First-principles data

r2SCAN gives InAl5As3Sb3 [P3m1] a volume of the unit cell (12 atoms) of 324.4 Å³.